First-principles data

According to r2SCAN+D4, wurtzite indium(III) phosphide (P6_3mc, hexagonal) has a unit cell volume (Z = 2) of 102.0 Å³.
At the r2SCAN+rVV10 level, rhombohedral InTa2S4 (R-3m, rhombohedral) shows a unit cell volume (hexagonal axes, Z = 3) of 423.8 Å³.
According to DFT (r2SCAN), triclinic hafnium pyrophosphate (P-1, triclinic) has a volume of the conventional unit cell (20 atoms) of 291.4 Å³.
According to DFT (r2SCAN), tetragonal LuTiAl6 (P4/mmm, tetragonal) has a conventional cell volume (Z = 1) of 133.7 Å³ and a volume per atom of 16.72 Å³.
At the DFT-LDA level, monoclinic ZrTiSe4 (C2/m, monoclinic) shows a unit cell volume (24 atoms) of 545.3 Å³.
At the DFT (PBEsol) level, tetragonal Ti2InGa (P4/mmm, tetragonal) shows a unit-cell volume of 67.12 Å³, a number of formula units Z of 1 and a volume per atom of 16.78 Å³.
According to DFT (r2SCAN), monoclinic TaMo2C2 (C2/m, monoclinic) has a unit-cell volume (20 atoms) of 241.2 Å³.
At the EAM (force field) level, WTa (Fd-3m) shows a volume of the conventional unit cell of 268.2 Å³, a number of atoms in the cell of 16 and a volume per atom of 16.76 Å³.
At the r2SCAN+U level, monoclinic Na3NpBr6 (P2_1/c, monoclinic) shows a cell volume V of 617.6 Å³ and a number of formula units Z of 2.
At the SevenNet-0 (machine-learned potential) level, orthorhombic B3N2P (Imm2, orthorhombic) (remark: doubtful: it relaxed to a cell whose proportions differ from the given one's by over 8%) shows a volume of the conventional unit cell (12 atoms) of 90.22 Å³.
According to SevenNet-l3i5 (machine-learned potential), orthorhombic Ba4Ag4ZnCoO4Se4 (Cmmm, orthorhombic) has a cell volume (Z = 2) of 738.1 Å³ and a volume per atom of 20.50 Å³.
At the DFT (r2SCAN) level, MgHgF2 (R-3m) shows a volume of the conventional unit cell (hexagonal axes) of 205.3 Å³ and a number of formula units Z of 3.
According to PBE+U, HZO (P-42_1m, tetragonal) has a volume of the conventional unit cell (12 atoms) of 155.6 Å³ and a volume per atom of 12.96 Å³.
According to DFT (PBEsol), orthorhombic MgCd2ZnSe4 (Imm2, orthorhombic) has a conventional cell volume of 838.1 Å³ and a number of formula units Z of 4.
At the r2SCAN+U level, Fe3O4 (C2/m) shows a unit cell volume (Z = 4) of 303.0 Å³.
At the PBEsol+D3(BJ) level, Sr3STe2 (I4/mmm) shows a unit-cell volume of 380.0 Å³, a number of formula units Z of 2 and a volume per atom of 31.67 Å³.